DFT results

We ran r2SCAN+rVV10 on GeC4F3 (P1) and found that its unit cell volume is 183.0 Å³ and its number of formula units Z is 2.
We ran PET-MAD-S 1.6 (machine-learned potential) on Na2YBiTe3Se (Pm) and found that its cell volume (8 atoms) is 247.9 Å³.
We ran PBE+D3(BJ) on Cd4SnSiO8 (F-43m) and found that its unit cell volume is 732.3 Å³ and its number of atoms in the cell is 56.
We ran GGA-PBEsol on ZrTiTa2Mo6 (Amm2) and found that its unit cell volume (20 atoms) is 325.2 Å³ and its volume per atom is 16.26 Å³.
We ran PET-OMat-S (machine-learned potential) on Ta2Nb2W4BC3 (Cm) and found that its unit cell volume is 322.8 Å³, its number of formula units Z is 2 and its volume per atom is 13.45 Å³.
When niobium hemicarbide (P-3m1) is calculated with r2SCAN meta-GGA, the conventional cell volume is 42.36 Å³ and the number of formula units Z is 1.
We ran SevenNet-0 (machine-learned potential) on BaSr2Ca3Mg6 (C2/m) and found that its conventional cell volume (24 atoms) is 835.5 Å³ and its volume per atom is 34.81 Å³.
When Sn (Pm-3m) is calculated with MS2, the volume of the conventional unit cell is 27.67 Å³ and the number of atoms in the cell is 1.
When ordered Hg0.8Zn0.2Te (Imm2) is calculated with Stillinger-Weber (force field), the volume of the conventional unit cell is 651.1 Å³, the number of atoms in the cell is 20 and the volume per atom is 32.55 Å³.
When CsBiMoSe5 (P1) is calculated with r2SCAN meta-GGA, the cell volume is 2844 Å³ and the number of formula units Z is 10.
We ran PET-OMAD-S (machine-learned potential) on Mg4TlAg3 (Im-3m) and found that its cell volume V (Z = 2) is 302.2 Å³.
We ran GGA-PBEsol on Ba4HfSn2RuO12 (R-3m) and found that its unit cell volume (hexagonal axes) is 878.9 Å³ and its number of formula units Z is 3.
We ran DFT-LDA on TiNiAl2 (P4/mmm) and found that its conventional cell volume (4 atoms) is 53.47 Å³.
We ran PET-MAD-S 1.6 (machine-learned potential) on In2SbSe (C2/m) and found that its volume of the unit cell (8 atoms) is 211.8 Å³.
When BiSb3Te3S3 (Pm) is calculated with GGA-PBEsol, the unit-cell volume is 589.6 Å³ and the number of atoms in the cell is 20.
When Mg2Bi2O7 (C2/m) is calculated with LAK, the volume of the conventional unit cell (22 atoms) is 329.1 Å³.